Simulation summary

non-crystalline zirconium tantalum oxide (Zr0.54Ta0.46O2.23); r2SCAN with HSE06's shift (remark: a learned potential made the glass); theoretical Tauc gap energy ET 4.819 eV; real part of the refractive index at 633 nm 2.175
As(0001)/Si2N2O(010); r2SCAN+rVV10 with HSE06 band edges (remark: this method failed a lab check: a barrier's change between two metals on one substrate); electron Schottky barrier 4.39 eV; hole Schottky barrier 2.27 eV
BaYbCdSbP (space group #36); r2SCAN+rVV10; E_f -1.08 eV atom⁻¹
Al2IrO6 (space group #136); DFT-r2SCAN; 3p-projected electron count per Al site in the occupied bands 0.6; occupied Al 3p band center relative to the Fermi level -4.98 eV; 5d-projected electron count per Ir site in the occupied bands 6.2; occupied Ir 5d band center relative to the Fermi level -4.56 eV; 2p-projected electron count per O site in the occupied bands 5.0; occupied O 2p band center relative to the Fermi level -3.76 eV
La2ZnTi2O8 (space group #115); DFT-r2SCAN (remark: signs depend on the cell's orientation); Pockels coefficient r13 -0.99 pm/V; Pockels coefficient r51 -0.16 pm/V
Cr(BF4)2 (space group #15); r2SCAN+U; stiffness coefficient c11 32.3 GPa; stiffness coefficient c12 14.8 GPa; stiffness coefficient c13 29.3 GPa; stiffness coefficient c22 15.4 GPa; stiffness coefficient c23 12.7 GPa; stiffness coefficient c33 64.9 GPa
Co2Se3 (space group R-3c), (0001) surface, 5.2 Å film; DFT-PBEsol; theoretical VBM–CBM gap 0.00 eV
BaV13O18 (space group P1); r2SCAN+U; hole mass 41° off the (010) normal 8.4 m0; effective mass of holes at 45° to the a-axis 17 m0; effective hole mass along a direction tilted 35° from the normal to the a–b plane 38 m0